Calculated properties

* Cu₄P [I4/m, tetragonal]: HSE volume 12 Å³/atom